Computed values

When HfPtGa in P-62c is calculated with r2SCAN meta-GGA, the hull distance is 0.0 meV/atom, the cohesion energy is 6.00 eV per atom, the electronic density of states at the Fermi level N(EF) is 0.34 per eV per atom, the band value of the electronic specific heat coefficient is 2.43 mJ/(mol K²), the volumetric mass density is 14.26 g/cm^3 and the formation energy E_f calculated with spin–orbit coupling (SOC) is -1.047 eV per atom.

We ran r2SCAN meta-GGA on rhombohedral SrMo2P3O12 in R-3c and found that its hull distance is 10 meV/atom, its cohesion energy is 5.61 eV per atom, its electronic density of states at the Fermi level N(EF) is 0.32 per eV per atom, its band value of the electronic specific heat coefficient is 13.5 mJ/(mol K²) and its volumetric mass density is 3.74 g/cm^3.

We ran r2SCAN meta-GGA on orthorhombic AuMgCa in Pnma and found that its hull distance is 0.0 meV/atom, its cohesion energy is 3.09 eV per atom, its electronic density of states at the Fermi level N(EF) is 0.47 per eV per atom, its band value of the electronic specific heat coefficient is 3.30 mJ/(mol K²), its volumetric mass density is 6.15 g/cm^3 and its formation energy E_f calculated with spin–orbit coupling (SOC) is -0.702 eV per atom.

When cubic IrCa6Ba2 in Fm-3m is calculated with r2SCAN meta-GGA, the hull distance is 19 meV/atom, the cohesion energy is 2.77 eV per atom, the electronic density of states at the Fermi level N(EF) is 0.77 per eV per atom, the band value of the electronic specific heat coefficient is 16.29 mJ/(mol K²), the volumetric mass density is 3.01 g/cm^3 and the formation energy E_f calculated with spin–orbit coupling (SOC) is -0.127 eV per atom.

We ran r2SCAN meta-GGA on triclinic AgCoY3 in P-1 and found that its hull distance is 64 meV/atom, its cohesion energy is 4.11 eV per atom, its electronic density of states at the Fermi level N(EF) is 0.80 per eV per atom, its band value of the electronic specific heat coefficient is 9.45 mJ/(mol K²) and its volumetric mass density is 5.79 g/cm^3.

When V2MoMn in P4/mmm is calculated with r2SCAN meta-GGA, the hull distance is 48 meV/atom, the cohesion energy is 4.68 eV per atom, the electronic density of states at the Fermi level N(EF) is 0.46 per eV per atom, the band value of the electronic specific heat coefficient is 4.28 mJ/(mol K²) and the volumetric mass density is 7.55 g/cm^3.

We ran r2SCAN meta-GGA on tetragonal Au2NaO4 in I4_1/a and found that its hull distance is 45 meV/atom, its cohesion energy is 3.28 eV per atom, its electronic density of states at the Fermi level N(EF) is 0.34 per eV per atom, its band value of the electronic specific heat coefficient is 5.67 mJ/(mol K²), its volumetric mass density is 8.35 g/cm^3 and its formation energy E_f calculated with spin–orbit coupling (SOC) is -0.559 eV per atom.

When tetragonal AlAg6 in I4/mmm is calculated with r2SCAN meta-GGA, the hull distance is 32 meV/atom, the cohesion energy is 2.99 eV per atom, the electronic density of states at the Fermi level N(EF) is 0.27 per eV per atom, the band value of the electronic specific heat coefficient is 4.41 mJ/(mol K²) and the volumetric mass density is 9.43 g/cm^3.

When tetragonal Ir4Rh4Co in I4/mmm is calculated with r2SCAN meta-GGA, the hull distance is 24 meV/atom, the cohesion energy is 6.11 eV per atom, the electronic density of states at the Fermi level N(EF) is 1.05 per eV per atom, the band value of the electronic specific heat coefficient is 22.23 mJ/(mol K²), the volumetric mass density is 16.74 g/cm^3 and the formation energy E_f calculated with spin–orbit coupling (SOC) is -0.017 eV per atom.

When orthorhombic GaPd3Mg6 in Cmc2_1 is calculated with r2SCAN meta-GGA, the hull distance is 62 meV/atom, the cohesion energy is 3.01 eV per atom, the electronic density of states at the Fermi level N(EF) is 0.29 per eV per atom, the band value of the electronic specific heat coefficient is 6.8 mJ/(mol K²) and the volumetric mass density is 4.96 g/cm^3.

We ran r2SCAN meta-GGA on monoclinic Ga3PdSc3 in C2/m and found that its hull distance is 15 meV/atom, its cohesion energy is 4.29 eV per atom, its electronic density of states at the Fermi level N(EF) is 0.49 per eV per atom, its band value of the electronic specific heat coefficient is 7.98 mJ/(mol K²) and its volumetric mass density is 5.63 g/cm^3.

We ran r2SCAN+rVV10 on triclinic NH4Te2·NH3 in P1 and found that its hull distance is 10 meV/atom, its cohesion energy is 3.09 eV per atom, its electronic density of states at the Fermi level N(EF) is 0.11 per eV per atom, its band value of the electronic specific heat coefficient is 3.0 mJ/(mol K²), its volumetric mass density is 3.25 g/cm^3 and its formation energy E_f calculated with spin–orbit coupling (SOC) is -0.279 eV per atom.

We ran r2SCAN meta-GGA on LaPdSiN in P4/nmm and found that its hull distance is 0.0 meV/atom, its cohesion energy is 5.63 eV per atom, its electronic density of states at the Fermi level N(EF) is 0.41 per eV per atom, its band value of the electronic specific heat coefficient is 3.84 mJ/(mol K²) and its volumetric mass density is 7.13 g/cm^3.

When orthorhombic ordered LaAs0.25P0.75 in Cmmm is calculated with r2SCAN+rVV10, the hull distance is 3 meV/atom, the cohesion energy is 5.65 eV per atom, the electronic density of states at the Fermi level N(EF) is 0.017 per eV per atom, the band value of the electronic specific heat coefficient is 0.08 mJ/(mol K²) and the volumetric mass density is 5.34 g/cm^3.

When monoclinic Pt2Ni in Pm is calculated with r2SCAN meta-GGA, the hull distance is 51 meV/atom, the cohesion energy is 5.41 eV per atom, the electronic density of states at the Fermi level N(EF) is 0.95 per eV per atom, the band value of the electronic specific heat coefficient is 6.72 mJ/(mol K²), the volumetric mass density is 17.74 g/cm^3 and the formation energy E_f calculated with spin–orbit coupling (SOC) is -0.065 eV per atom.

When ZrCoC in P-62m is calculated with r2SCAN meta-GGA, the hull distance is 344 meV/atom, the cohesion energy is 6.34 eV per atom, the electronic density of states at the Fermi level N(EF) is 0.25 per eV per atom, the band value of the electronic specific heat coefficient is 1.77 mJ/(mol K²) and the volumetric mass density is 7.86 g/cm^3.

We ran r2SCAN meta-GGA on cubic W4TaHf in F-43m and found that its hull distance is 71 meV/atom, its cohesion energy is 7.77 eV per atom, its electronic density of states at the Fermi level N(EF) is 0.41 per eV per atom, its band value of the electronic specific heat coefficient is 5.82 mJ/(mol K²), its volumetric mass density is 17.12 g/cm^3 and its formation energy E_f calculated with spin–orbit coupling (SOC) is -0.069 eV per atom.

We ran r2SCAN meta-GGA on orthorhombic Pt3Co2Fe2 in Cmmm and found that its hull distance is 64 meV/atom, its cohesion energy is 5.34 eV per atom, its electronic density of states at the Fermi level N(EF) is 0.47 per eV per atom, its band value of the electronic specific heat coefficient is 7.77 mJ/(mol K²), its volumetric mass density is 14.49 g/cm^3 and its formation energy E_f calculated with spin–orbit coupling (SOC) is -0.207 eV per atom.

When ScTiRhIr in F-43m is calculated with r2SCAN meta-GGA, the hull distance is 60 meV/atom, the cohesion energy is 6.28 eV per atom, the electronic density of states at the Fermi level N(EF) is 0.77 per eV per atom, the band value of the electronic specific heat coefficient is 7.24 mJ/(mol K²), the volumetric mass density is 10.28 g/cm^3 and the formation energy E_f calculated with spin–orbit coupling (SOC) is -0.949 eV per atom.

We ran r2SCAN meta-GGA on orthorhombic Ga4Zn4Sc3 in Immm and found that its hull distance is 54 meV/atom, its cohesion energy is 3.14 eV per atom, its electronic density of states at the Fermi level N(EF) is 0.45 per eV per atom, its band value of the electronic specific heat coefficient is 11.7 mJ/(mol K²) and its volumetric mass density is 6.03 g/cm^3.

When tetragonal Bi4Pd in P4/nbm is calculated with r2SCAN+rVV10, the hull distance is 56 meV/atom, the cohesion energy is 3.00 eV per atom, the electronic density of states at the Fermi level N(EF) is 0.42 per eV per atom, the band value of the electronic specific heat coefficient is 5.00 mJ/(mol K²), the volumetric mass density is 11.27 g/cm^3 and the formation energy E_f calculated with spin–orbit coupling (SOC) is -0.051 eV per atom.

When monoclinic ScY2LaSb4 in P2/m is calculated with r2SCAN+rVV10, the hull distance is 45 meV/atom, the cohesion energy is 4.86 eV per atom, the electronic density of states at the Fermi level N(EF) is 0.11 per eV per atom, the band value of the electronic specific heat coefficient is 2.16 mJ/(mol K²), the volumetric mass density is 5.90 g/cm^3 and the formation energy E_f calculated with spin–orbit coupling (SOC) is -1.323 eV per atom.

When Co2Pt in Pnma is calculated with r2SCAN meta-GGA, the hull distance is 40 meV/atom, the cohesion energy is 5.13 eV per atom, the electronic density of states at the Fermi level N(EF) is 0.74 per eV per atom, the band value of the electronic specific heat coefficient is 5.25 mJ/(mol K²), the volumetric mass density is 13.82 g/cm^3 and the formation energy E_f calculated with spin–orbit coupling (SOC) is -0.077 eV per atom.

When orthorhombic Al4Sc3La in Pmma is calculated with r2SCAN meta-GGA, the hull distance is 72 meV/atom, the cohesion energy is 4.20 eV per atom, the electronic density of states at the Fermi level N(EF) is 0.58 per eV per atom, the band value of the electronic specific heat coefficient is 10.88 mJ/(mol K²) and the volumetric mass density is 3.70 g/cm^3.

When W2P3 in C2/m is calculated with r2SCAN meta-GGA, the hull distance is 24 meV/atom, the cohesion energy is 5.62 eV per atom, the electronic density of states at the Fermi level N(EF) is 0.30 per eV per atom, the band value of the electronic specific heat coefficient is 3.55 mJ/(mol K²), the volumetric mass density is 9.83 g/cm^3 and the formation energy E_f calculated with spin–orbit coupling (SOC) is -0.377 eV per atom.

We ran r2SCAN meta-GGA on tetragonal InRh5YAs2 in P4/mmm and found that its hull distance is 53 meV/atom, its cohesion energy is 5.08 eV per atom, its electronic density of states at the Fermi level N(EF) is 0.54 per eV per atom, its band value of the electronic specific heat coefficient is 11.43 mJ/(mol K²) and its volumetric mass density is 9.75 g/cm^3.

When orthorhombic AlCa5 in Pnma is calculated with r2SCAN meta-GGA, the hull distance is 39 meV/atom, the cohesion energy is 2.41 eV per atom, the electronic density of states at the Fermi level N(EF) is 0.66 per eV per atom, the band value of the electronic specific heat coefficient is 9.36 mJ/(mol K²) and the volumetric mass density is 1.64 g/cm^3.

When monoclinic Al3Rh2Sr2 in C2/m is calculated with r2SCAN meta-GGA, the hull distance is 74 meV/atom, the cohesion energy is 4.27 eV per atom, the electronic density of states at the Fermi level N(EF) is 0.41 per eV per atom, the band value of the electronic specific heat coefficient is 6.79 mJ/(mol K²) and the volumetric mass density is 5.02 g/cm^3.

We ran r2SCAN meta-GGA on orthorhombic ordered BaGe0.5Si1.5 in Fmmm and found that its hull distance is 81 meV/atom, its cohesion energy is 4.08 eV per atom, its electronic density of states at the Fermi level N(EF) is 0.51 per eV per atom, its band value of the electronic specific heat coefficient is 3.60 mJ/(mol K²) and its volumetric mass density is 4.54 g/cm^3.

When triclinic MnAg2CsCl6 in P-1 is calculated with r2SCAN+U+rVV10, the hull distance is 71 meV/atom, the electronic density of states at the Fermi level N(EF) is 0.39 per eV per atom, the band value of the electronic specific heat coefficient is 9.1 mJ/(mol K²) and the volumetric mass density is 3.37 g/cm^3.

We ran r2SCAN meta-GGA on orthorhombic Pt3Ti in Pmmn and found that its hull distance is 42 meV/atom, its cohesion energy is 6.31 eV per atom, its electronic density of states at the Fermi level N(EF) is 0.38 per eV per atom, its band value of the electronic specific heat coefficient is 3.60 mJ/(mol K²), its volumetric mass density is 17.4 g/cm^3 and its formation energy E_f calculated with spin–orbit coupling (SOC) is -0.857 eV per atom.

We ran r2SCAN meta-GGA on tetragonal Ga8CoZr2 in P4/mmm and found that its hull distance is 9 meV/atom, its cohesion energy is 3.97 eV per atom, its electronic density of states at the Fermi level N(EF) is 0.36 per eV per atom, its band value of the electronic specific heat coefficient is 9.2 mJ/(mol K²) and its volumetric mass density is 7.41 g/cm^3.